DFT results

r2SCAN run on cubic La₃Al₅S₁₂ (lanthanum aluminum sulfide) (Ia3̄d) finished: C_V,m at 50 K = 86 J/(mol K), C_V,m at 100 K = 230 J/(mol K), C_V,m at 200 K = 384 J/(mol K), C_V,m at 298 K = 440 J/(mol K), C_V,m at 600 K = 482 J/(mol K), C_V,m at 1000 K = 492 J/(mol K)
PBEsol+DMFT run on cubic Ru₂GeSi (Fm3̄m) finished: electronic specific-heat coefficient γ = 1.384 mJ/(mol K²)
r2SCAN run on tetragonal La₂Pt₄AgSb₃ (lanthanum platinum silver antimonide) (P4̄m2) finished: E_hull = 33 meV/atom, cohesive energy E_c = 5.02 eV per atom, DOS at E_F = 0.38 per eV per atom, unenhanced Sommerfeld coefficient γ = 8.9 mJ/(mol K²), calculated density = 11.35 g/cm^3, heat of formation with spin-orbit effects included = -0.885 eV per atom
r2SCAN+rVV10 run on monoclinic intermetallic Mg₇Bi₅ (C2/m) finished: E_hull = 85 meV/atom, cohesive energy E_c = 2.34 eV per atom, DOS at E_F = 0.13 per eV per atom, unenhanced Sommerfeld coefficient γ = 3.7 mJ/(mol K²), calculated density = 5.97 g/cm^3, heat of formation with spin-orbit effects included = -0.200 eV per atom